Computed values

crystal & symmetry & method & result \\
\hline
TaCoRhAl intermetallic & F-43m & DFT-r2SCAN & unit-cell volume (Z = 4) 226.1 Å³; volume per atom 14.13 Å³ \\
LuCd4O10B3 & Cm & B3LYP & unit-cell volume 437.8 Å³; number of formula units Z 2 \\
Li3YMg4 intermetallic & Im-3m & DFT-r2SCAN & unit-cell volume 385.9 Å³; number of atoms in the cell 16; volume per atom 24.12 Å³ \\
Mn4CoGa intermetallic & Imm2 & DFT-r2SCAN & unit-cell volume (24 atoms) 323.8 Å³; volume per atom 13.49 Å³ \\
BiNbO4 (bismuth niobium oxide) & C2/c & LC-ωPBE & unit-cell volume (24 atoms) 310.4 Å³ \\
Sn3Ge2Si3 & P3m1 & r2SCAN+rVV10 & unit-cell volume 205.4 Å³; number of formula units Z 1 \\
Cu7Fe intermetallic & I4/mmm & EAM (force field) & unit-cell volume 189.5 Å³; number of atoms in the cell 16 \\
CoSe2 (cobalt selenide) & C2/m & DFT-PBEsol & unit-cell volume (Z = 6) 297.3 Å³ \\
MoWS2Se2 & P-6m2 & SevenNet-l3i5+D3(BJ) (machine-learned potential) & unit-cell volume (6 atoms) 111.2 Å³ \\
GaTlSeTe & P-3m1 & r2SCAN+D3(BJ) & unit-cell volume 242.2 Å³; number of atoms in the cell 8 \\
K4SSe & P4/mmm & LAK & unit-cell volume 213.3 Å³; number of atoms in the cell 6 \\
LaCeCu2Si2 (lanthanum cerium copper silicide) & P-6m2 & DFT (LDA) & unit-cell volume (12 atoms) 232.1 Å³ \\
LiTiZn2 intermetallic & Fm-3m & DFT-r2SCAN & unit-cell volume 233.0 Å³; number of atoms in the cell 16 \\
ZrGa3 & I4/mmm & DFT-PBEsol & unit-cell volume (Z = 2) 134.9 Å³ \\
B6P & R-3m & PBEsol+D3(BJ) & unit-cell volume (hexagonal axes, Z = 6) 358.3 Å³ \\
MoW5Ir4Ni2 & Cm & DFT-r2SCAN & unit-cell volume 346.2 Å³; number of formula units Z 2 \\
tetragonal CaC2 & - & PBEsol+D3 & unit-cell volume 92.13 Å³; number of atoms in the cell 6; volume per atom 15.36 Å³ \\
Pb3HgSnS5 (lead mercury tin sulfide) & R3m & MACE-MPA-0 (machine-learned potential) & unit-cell volume (hexagonal axes, 30 atoms) 763.9 Å³ \\
MgBeSe2 (magnesium beryllium selenide) & I-42d & PET-OMAD-S (machine-learned potential) & unit-cell volume 336.3 Å³; number of formula units Z 4; volume per atom 21.02 Å³ \\
Ni4La2Sb2CN & C2/m & DFT-r2SCAN & unit-cell volume (20 atoms) 332.1 Å³ \\
KNaY2Te4 (potassium sodium yttrium telluride) & R-3m & r2SCAN+rVV10 & unit-cell volume (hexagonal axes) 792.7 Å³; number of formula units Z 3; volume per atom 33.03 Å³ \\
SbSeI & Pnma & DFT-r2SCAN & unit-cell volume 406.9 Å³; number of formula units Z 4 \\
spinel Hf3N4 & - & TPSS & unit-cell volume (Z = 8) 742.5 Å³ \\
ZrTaHf2 & Fm-3m & PET-OMAD-S (machine-learned potential) & unit-cell volume (Z = 4) 324.1 Å³ \\
MgLa2PbO6 (magnesium lanthanum lead oxide) & R-3 & MACE-MPA-0 (machine-learned potential) & unit-cell volume (hexagonal axes) 417.7 Å³; number of atoms in the cell 30; volume per atom 13.92 Å³ \\
Li2K2SSe & P4mm & BLYP & unit-cell volume 146.8 Å³; number of formula units Z 1; volume per atom 24.47 Å³ \\
CaPdSn intermetallic & P4/nmm & HISS & unit-cell volume (6 atoms) 148.9 Å³; volume per atom 24.82 Å³ \\
Zn5SeTe4 & I-4m2 & DFT-PBEsol & unit-cell volume 535.7 Å³; number of formula units Z 2 \\
ScCl3 (scandium chloride) & R-3 & PBE0 & unit-cell volume (hexagonal axes) 731.8 Å³; number of atoms in the cell 24 \\
WCl4 (tungsten chloride) & C2/m & rVV10 & unit-cell volume 464.8 Å³; number of atoms in the cell 20 \\
HfZrN2 & P4/mmm & revPBE & unit-cell volume 48.13 Å³; number of formula units Z 1; volume per atom 12.03 Å³ \\
Ca3InAs3 (calcium indium arsenide) & Pnma & BEEF-vdW & unit-cell volume (28 atoms) 752.1 Å³ \\